Computed values

crystal, symmetry, system, theory, remark, result, lab value
FePtNi2, #47, -, PBE, -, lowest zone-center optical phonon frequency (negative if imaginary) 113.8 cm⁻¹, -
Ta2ZnS4, #164, "two-dimensional crystal, 2 layers", PBE+D3(BJ), -, cleaving energy 0.59 J/m2, -
Co6Pt2H, P-3m1, -, r2SCAN, -, "largest atom-resolved magnetic moment 1.89 μ_B; saturation magnetic polarisation Js 1.42 T; Fermi-level spin polarization magnitude 48 %; lowest energy among non-FM spin configurations, referenced to FM 132 meV per magnetic atom", -
Fe8As, #148, -, r2SCAN, -, density 8.04 g/cm^3; ΔE vs. competing phases -4 meV/atom; cohesive energy 4.51 eV/atom; density of states at the Fermi level 0.50 per eV per atom, -
LiSiBO4, #82, -, r2SCAN+rVV10, -, density 2.80 g/cm^3; ΔE vs. competing phases -11 meV/atom; cohesive energy 6.26 eV/atom, -
rhombohedral K2Sn2O3, -, -, r2SCAN, without LO-TO splitting, top zone-centre optical mode 720 cm⁻¹, -
Pb2SbTe, #129, -, "r2SCAN, for the best-conducting or the mean polarisation", -, lowest plasmon energy (best-conducting or mean polarization) 5.79 eV, -
ScInGaN3, P3m1, -, PBEsol, -, lowest zone-center optical phonon frequency (negative if imaginary) 110.9 cm⁻¹; ε∞ (isotropic average) 9.420; directionally averaged long-wavelength refractive index 3.069, -
NbMo3, #225, -, r2SCAN, -, density 9.80 g/cm^3; ΔE vs. competing phases -1 meV/atom; cohesive energy 5.92 eV/atom; density of states at the Fermi level 0.53 per eV per atom, -
brizziite (sodium metaantimonate), -, -, r2SCAN, -, "m*_DOS,e 0.42 m_e; minimum directional electron effective mass 0.37 m_e; electron effective mass in the heaviest direction 0.57 m_e; splitting between the lowest and next conduction bands at the conduction band minimum 3.31 eV; density of states effective mass of holes mdh 20.78 m_e; mh* along the lightest direction 9.12 m_e", -
CrMnGaC, R3m, -, PBE, -, largest atom-resolved magnetic moment 1.80 μ_B; Fermi-level spin polarization magnitude 96 %, -
Bi2Te2Se, #164, -, rev-vdW-DF2, -, density 7.44 g/cm^3; ΔE vs. competing phases -5 meV/atom, "Bi2Te2Se (kawazulite, R-3m): density 8.08 g/cm³ (calculated from X-ray cell)"
LiRuZnSb, #216, -, r2SCAN+rVV10, -, V/N 15.2 Å³/atom, -
BaMg2F6, #123, -, r2SCAN, -, ΔHf -3.92 eV/atom, -
CaGeN2, #33, -, r2SCAN, -, density 4.31 g/cm^3; ΔE vs. competing phases 9 meV/atom; cohesive energy 4.68 eV/atom, -
Pr2ScMoO6, #14, -, r2SCAN, -, density 6.55 g/cm^3; ΔE vs. competing phases 52 meV/atom, -
Ba4Ta2O9, P63/m, "neutral Ba vacancy (site 3 of 3), 30-atom cell", HSE06, -, computed largest Eg near the Fermi energy 4.782 eV; computed energy gap between occupied and unoccupied states 0.828 eV; net spin magnetisation per cell 2 μ_B; maximum site-projected spin moment 0.271 μ_B, -
rock-salt scandium monoarsenide, -, "+2% biaxial strain in the (001) plane, other dimensions held", r2SCAN, -, density of states N(E) averaged over approximately EF ± 0.2 eV 0.106 states/eV per atom; intraband plasma frequency ωp (isotropic average) 2.357 eV; free-carrier plasma energy in the ab plane 2.317 eV; ωp ∥ c 2.433 eV; ρ × λ (directional average) 60.04 10⁻¹⁶ Ω m²; resistivity–mean free path product in the basal plane 61.72 10⁻¹⁶ Ω m², -
vacancy-ordered double perovskite K2SnI6, #225, -, r2SCAN+rVV10, -, V/N 41.9 Å³/atom, -
TaN (tantalum(III) nitride), #109, +2% biaxial strain in the (001) plane, GW (G0W0@PBE), -, computed energy gap 0.92 eV, "unstrained TaN (ε, hexagonal B35): band gap 0 eV (a metal, no gap)"
RhAsS, #198, -, r2SCAN, -, density 7.12 g/cm^3; ΔE vs. competing phases 7 meV/atom; cohesive energy 4.49 eV/atom, "RhAsS (pyrite type, Pa-3): density 7.22 g/cm³ (298 K, X-ray density)"
MgB2C2, P-3m1, -, PBE, -, magnetic moment 0.00 μB per atom, -
ScTiCo6, #225, -, r2SCAN, -, largest atom-resolved magnetic moment 1.45 μ_B; saturation magnetic polarisation Js 0.79 T; Fermi-level spin polarization magnitude 85 %, -
halite (common salt), -, "+1.5% biaxial strain in the (001) plane, other dimensions held", SevenNet-0+D3(BJ) (machine-learned potential), -, lowest zone-center optical phonon frequency (negative if imaginary) 153.2 cm⁻¹, -